Simulation summary

crystal & space group & system & theory & remark & result \\
\hline
Al$_4$P$_2$AsSb & #38 & (001) biaxial strain, ε = -0.75% & PET-OMAD-S (machine-learned potential) & - & strain energy per atom 0.759 meV atom⁻¹; direction-averaged in-plane stress σ$_{ip}$ (positive for tension) -0.711 GPa \\
Li$_2$Zn$_2$AsP & #8 & under uniaxial strain of +2.4% in the [100] direction, other dimensions fixed & SevenNet-l3i5 (machine-learned potential) & - & strain energy per atom 2.976 meV atom⁻¹; uniaxial stress (+ tensile, − compressive) 2.422 GPa \\
half-Heusler YNiSb & - & (001) biaxial strain, ε = -0.8% & SCAN & - & strain energy per atom 2.196 meV atom⁻¹; direction-averaged in-plane stress σ$_{ip}$ (positive for tension) -2.000 GPa \\
Chevrel-phase Mo$_3$S$_4$ & - & +4.5% shear, axes [11$\bar{2}$0] and [0001] & PBEsol & - & strain energy per atom 4.691 meV atom⁻¹; shear stress component 1.845 GPa \\
TeAs$_2$ & #164 & uniaxial strain ε = +0.75% along [1$\bar{1}$00] & MACE-MPA-0+D3(BJ) (machine-learned potential) & - & strain energy per atom 0.217 meV atom⁻¹; uniaxial stress (+ tensile, − compressive) 0.380 GPa \\
SrLa$_2$SnO$_6$ & #148 & uniaxial strain ε = -4.5% along [11$\bar{2}$0] & r2SCAN & - & strain energy per atom 14.29 meV atom⁻¹; uniaxial stress (+ tensile, − compressive) -6.153 GPa \\
AlRhF$_6$ & #148 & uniaxial strain ε = -1.5% along [1$\bar{1}$00] & vdW-DF-C09 & - & strain energy per atom 0.683 meV atom⁻¹; uniaxial stress (+ tensile, − compressive) -1.411 GPa \\
BaIn$_2$TeSe$_3$ & #5 & (100) biaxial strain, ε = -2% & r2SCAN & - & strain energy per atom 4.058 meV atom⁻¹; direction-averaged in-plane stress σ$_{ip}$ (positive for tension) -1.004 GPa \\
RbLaIn$_2$Cl$_6$ & #146 & biaxially strained by +1.6% in the (10$\bar{1}$0) plane, cell otherwise fixed & PET-OMat-S (machine-learned potential) & doubtful: it relaxed to a cell whose proportions differ from the given one's by over 8% & strain energy per atom 1.284 meV atom⁻¹; direction-averaged in-plane stress σ$_{ip}$ (positive for tension) 0.310 GPa \\
TeO3 & R-3c & +3% uniaxial strain along [0001] & r2SCAN & - & strain energy per atom 7.113 meV atom⁻¹; uniaxial stress (+ tensile, − compressive) 6.765 GPa \\
Fe$_2$CoNiPd$_4$P$_4$ & #121 & +4.5% shear, axes [100] and [001] & MACE-MPA-0 (machine-learned potential) & - & strain energy per atom 4.198 meV atom⁻¹; shear stress component 2.315 GPa \\
Ba$_3$HfZr$_2$O$_9$ & #164 & +2.25% shear, axes [0001] and [11$\bar{2}$0] & r2SCAN & - & strain energy per atom 2.592 meV atom⁻¹; shear stress component 2.499 GPa \\